Calculated properties

r2SCAN meta-GGA predicts that Na4AgI5 [R-3m] has a formation enthalpy of -1.35 eV atom⁻¹.
a photodiode's simulation (drift-diffusion, with HSE06's gap and AMSET on r2SCAN's bands) gives Cs2Se5 [P212121] a bandwidth (BW) as a photodiode of 0.26 GHz, a product of 3 dB bandwidth and QE of 0.25 GHz, a J_sat of 20.3 A/cm² and a QE at 670 nm of 98 %.
r2SCAN+rVV10 gives P6/mmm NdGa2(10-12) on I-42d ZnSnSb2(110) (remark: this method failed a lab check: work of separation) an interface separation energy of 1.72 J/m².
r2SCAN meta-GGA gives CrFe2SnC [C2/m] a maximum ρλ over the transport axes of 33.3 ×10⁻¹⁶ Ω m².
HSE06 hybrid DFT gives Mg3ZnO4 [Cmmm] a calculated minimum vertical gap between the valence and conduction bands of 5.34 eV and a calculated E_gap with SO coupling of 5.29 eV.
rev-vdW-DF2 gives 1T-vanadium ditelluride (biaxially strained by -1.5% in the (0001) plane) a net magnetic moment μ of 0.22 Bohr magnetons per atom.
r2SCAN meta-GGA predicts that the Y2CoRu3 (0001) surface [R-3m] (Co-terminated, with Y beneath) has a work function Φ of 3.36 eV.
DFT (PBEsol) predicts that TiV2MoO6 [R3] has a formation enthalpy of -2.39 eV atom⁻¹.